1. Pt5Au in P2/m: HSE06 unit cell volume (6 atoms) 93.07 Å³
2. GaAlBN3 in Imm2: HSEsol unit cell volume (12 atoms) 106.9 Å³
3. In4GaAsSb4 in R3m: PBEsol unit cell volume (hexagonal axes, 30 atoms) 963.3 Å³, volume per atom 32.11 Å³
4. PbCd3S4 in R3m: PET-OMAD-S (machine-learned potential) unit cell volume (hexagonal axes) 644.5 Å³, number of atoms in the cell 24
5. Li6PO5F in F-43m: PBEsol unit cell volume (Z = 4) 534.3 Å³
6. Ba8Mg2InSn in I4/mmm: N12 unit cell volume 1133 Å³, number of formula units Z 2
7. Sc2ZrAs2Se2 in P2_1/c: r2SCAN+rVV10 unit cell volume (Z = 4) 635.6 Å³, volume per atom 22.70 Å³
8. Be2BrCl3 in Cm: rev-vdW-DF2 unit cell volume 275.1 Å³, number of atoms in the cell 12
9. Hf4PbGe in I422: TM unit cell volume (Z = 2) 248.0 Å³, volume per atom 20.67 Å³
10. TiFeSb in F-43m: r²SCAN unit cell volume (12 atoms) 215.8 Å³
11. monoclinic KO3Cl: PBEsol+D3 unit cell volume 159.1 Å³, number of atoms in the cell 10
12. GdAg2 in I4/mmm: RPBE unit cell volume (Z = 2) 140.1 Å³, volume per atom 23.35 Å³
13. Mn3Co3Al5Ge in Cmm2: MACE-MPA-0 (machine-learned potential) unit cell volume 296.2 Å³, number of formula units Z 2
14. YbHgSn in P63mc: PBEsol unit cell volume (6 atoms) 148.9 Å³
15. BaPbP in P-6m2: MACE-MPA-0 (machine-learned potential) unit cell volume 95.92 Å³, number of formula units Z 1
16. FeInAl2 in I4/mmm: PBEsol unit cell volume 120.1 Å³, number of atoms in the cell 8
17. L12 Pd3Sn: r²SCAN unit cell volume 64.20 Å³, number of atoms in the cell 4
18. PdCl2 in Pmma: PBE unit cell volume (6 atoms) 216.2 Å³
19. Y3ZrCu4 in P4/mmm: r²SCAN unit cell volume 158.9 Å³, number of atoms in the cell 8, volume per atom 19.86 Å³
20. Ce3Ni2O6 in I4/mmm: r²SCAN (remark: doubtful) unit cell volume (22 atoms) 284.3 Å³, volume per atom 12.92 Å³
21. Ag2ZnSi2 in C2/m: HISS unit cell volume 180.3 Å³, number of formula units Z 2
22. Ge3TeSe2 in P3m1: r2SCAN+rVV10 unit cell volume 145.4 Å³, number of formula units Z 1
23. Mn3AlC in Pm-3m: revPBE unit cell volume 56.30 Å³, number of formula units Z 1
24. K2Zr3N4Te in P4/nmm: r²SCAN unit cell volume 398.8 Å³, number of formula units Z 2